Computed values

At the r²SCAN level, rhombohedral scandium chromate (Sc$_2$Cr$_3$O$_{12}$) (R-3) shows an electronic permittivity of 3.45, a lowest optical vibration of 16 cm⁻¹, a highest vibration at Γ, with the longitudinal shift of 1064 cm⁻¹, a largest principal refractive index of 1.88 and a largest principal Born charge of Sc of 5.74 e.
At the r²SCAN level, orthorhombic stannic oxide (SnO$_2$) (Pnma) shows an electronic permittivity of 3.85. In the lab, SnO2 (rutile, P42/mnm) shows an electronic permittivity of 3.9.
According to r²SCAN, tetragonal Na$_5$CuPoO$_2$ (P4/mmm) has an electronic permittivity of 3.92, a lowest optical vibration of 84 cm⁻¹, a highest vibration at Γ, with the longitudinal shift of 696 cm⁻¹ and a frequency of Na in step with its own copies of 176 cm⁻¹.
At the r²SCAN level, trigonal AgPbBiSe$_3$ (P3m1) shows an electronic permittivity of 18.59.
At the r²SCAN level, CsGeBrCl2 (P31) shows an electronic permittivity of 4.16.
According to r²SCAN, monoclinic SrBrO$_2$(ClO$_2$) (Cm) has an electronic permittivity of 3.34, a lowest optical vibration at Γ of 65 cm⁻¹ and a highest vibration at Γ, with the longitudinal shift of 840 cm⁻¹.
At the r²SCAN level, monoclinic iron tetraphosphide (FeP$_4$) (P2$_1$/c) shows an electronic permittivity of 17.37, a lowest optical vibration of 176 cm⁻¹, a highest vibration at Γ, with the longitudinal shift of 529 cm⁻¹, a mean Born charge of Fe of -4.73 e and a largest principal refractive index of 4.27.
At the r²SCAN level, YBiO2Cl2 (P4/nmm) shows an electronic permittivity of 4.87.
At the r²SCAN level, monoclinic Pb$_2$GeF$_8$ (C2/m) shows an electronic permittivity of 2.67, a lowest optical vibration at Γ of 59 cm⁻¹ and a highest vibration at Γ, with the longitudinal shift of 687 cm⁻¹.
According to r²SCAN, tetragonal Na$_3$MoO$_4$Cl (P4/nmm) has an electronic permittivity of 2.58, a lowest optical vibration of 86 cm⁻¹, a highest vibration at Γ, with the longitudinal shift of 920 cm⁻¹ and a frequency of Na in step with its own copies of 189 cm⁻¹.
At the r²SCAN level, tetragonal Na$_2$CdF$_4$ (I-42d) shows an electronic permittivity of 2.24, a lowest optical vibration at Γ of 81 cm⁻¹ and a highest vibration at Γ, with the longitudinal shift of 431 cm⁻¹.
At the HSE level, hexagonal Ra$_2$SrF$_6$ (P-62m) shows an electronic permittivity of 2.40, a lowest optical vibration of 44 cm⁻¹ and a top vibration frequency of 351 cm⁻¹.
According to r²SCAN, orthorhombic LiAuS (Cmcm) has an electronic permittivity of 5.76, a lowest optical vibration at Γ of 52 cm⁻¹ and a highest vibration at Γ, with the longitudinal shift of 457 cm⁻¹.
At the r²SCAN level, cubic NaLi$_2$Bi (Fm-3m) shows an electronic permittivity of 9.69, a lowest optical vibration at Γ of 125 cm⁻¹, a highest vibration at Γ, with the longitudinal shift of 288 cm⁻¹ and a mean frequency of the polar vibrations of 132 cm⁻¹.
At the r²SCAN level, hexagonal LiBaP (P6$_3$/mmc) shows an electronic permittivity of 7.47.
At the r²SCAN level, monoclinic ordered CsI$_{1.5}$Br$_{0.5}$ (C2/m) shows an electronic permittivity of 3.91.